{"compound": "Ir3Si", "space_group": "#140", "method": "DFT (PBEsol)", "shear elastic modulus [GPa]": 128, "E-modulus [GPa]": 341}
{"compound": "Sr2MgPd3Zn4", "space_group": "#115", "method": "DFT (r2SCAN)", "shear elastic modulus [GPa]": 19.1, "E-modulus [GPa]": 52.4, "Poisson ratio (ν)": 0.37, "mass density [g/cm3]": 6.35, "modulus of hydrostatic compression [GPa]": 65.8, "universal anisotropy index (5G_V/GR + KV/KR − 6)": 1.1}
{"compound": "HfTiGe", "space_group": "#139", "method": "DFT (r2SCAN)", "shear elastic modulus [GPa]": 78.3, "E-modulus [GPa]": 198, "Poisson ratio (ν)": 0.26, "mass density [g/cm3]": 9.33, "modulus of hydrostatic compression [GPa]": 137, "universal anisotropy index (5G_V/GR + KV/KR − 6)": 1.3}
{"compound": "Ge3Te4", "space_group": "#62", "method": "DFT (r2SCAN)", "shear elastic modulus [GPa]": 12, "E-modulus [GPa]": 31}
{"compound": "YFeSi", "space_group": "#129", "method": "DFT (r2SCAN)", "shear elastic modulus [GPa]": 59, "E-modulus [GPa]": 146}
{"compound": "Cu4AgSb", "space_group": "F-43m", "method": "DFT (r2SCAN)", "shear elastic modulus [GPa]": 47.6, "E-modulus [GPa]": 126, "Poisson ratio (ν)": 0.33, "mass density [g/cm3]": 9.32, "modulus of hydrostatic compression [GPa]": 121, "universal anisotropy index (5G_V/GR + KV/KR − 6)": 0.09}
{"compound": "Mn3Pt5", "space_group": "Cmmm", "method": "DFT (r2SCAN)", "shear elastic modulus [GPa]": 90.4, "E-modulus [GPa]": 236, "Poisson ratio (ν)": 0.30, "mass density [g/cm3]": 15.9, "modulus of hydrostatic compression [GPa]": 200, "universal anisotropy index (5G_V/GR + KV/KR − 6)": 0.52}
{"compound": "PbRhTeO6", "space_group": "P-31c", "method": "DFT (r2SCAN)", "shear elastic modulus [GPa]": 45.3, "E-modulus [GPa]": 117, "Poisson ratio (ν)": 0.30, "mass density [g/cm3]": 6.98, "modulus of hydrostatic compression [GPa]": 82.9, "universal anisotropy index (5G_V/GR + KV/KR − 6)": 1.1}
{"compound": "ScPt5Si", "space_group": "#123", "method": "DFT (r2SCAN)", "shear elastic modulus [GPa]": 92.2, "E-modulus [GPa]": 243, "Poisson ratio (ν)": 0.32, "mass density [g/cm3]": 15.9, "modulus of hydrostatic compression [GPa]": 222, "universal anisotropy index (5G_V/GR + KV/KR − 6)": 0.35}
{"compound": "HfZrFe2", "space_group": "#225", "method": "DFT (r2SCAN)", "shear elastic modulus [GPa]": 70.7, "E-modulus [GPa]": 181, "Poisson ratio (ν)": 0.28, "mass density [g/cm3]": 10, "modulus of hydrostatic compression [GPa]": 139, "universal anisotropy index (5G_V/GR + KV/KR − 6)": 0.54}
{"compound": "diruthenium trisilicide", "space_group": "#60", "method": "DFT (r2SCAN)", "shear elastic modulus [GPa]": 128, "E-modulus [GPa]": 321}
{"compound": "NiPtGa6", "space_group": "#12", "method": "DFT (r2SCAN)", "shear elastic modulus [GPa]": 27.5, "E-modulus [GPa]": 74.4, "Poisson ratio (ν)": 0.35, "mass density [g/cm3]": 8.20, "modulus of hydrostatic compression [GPa]": 75.7, "universal anisotropy index (5G_V/GR + KV/KR − 6)": 2.1}
{"compound": "Dy4RhCd", "space_group": "#216", "method": "DFT (r2SCAN)", "shear elastic modulus [GPa]": 29.3, "E-modulus [GPa]": 76.1, "Poisson ratio (ν)": 0.30, "mass density [g/cm3]": 9.32, "modulus of hydrostatic compression [GPa]": 63.5, "universal anisotropy index (5G_V/GR + KV/KR − 6)": 0.00}
{"compound": "Er2Co2Sn", "space_group": "#71", "method": "DFT (r2SCAN)", "shear elastic modulus [GPa]": 41, "E-modulus [GPa]": 106}
{"compound": "In3AlN4", "space_group": "#121", "method": "DFT (r2SCAN)", "shear elastic modulus [GPa]": 70, "E-modulus [GPa]": 182}
{"compound": "MnTi(PO4)2", "space_group": "#11", "method": "r²SCAN+U", "shear elastic modulus [GPa]": 39.5, "E-modulus [GPa]": 94.6, "Poisson ratio (ν)": 0.20, "mass density [g/cm3]": 3.33, "modulus of hydrostatic compression [GPa]": 51.3, "universal anisotropy index (5G_V/GR + KV/KR − 6)": 0.79}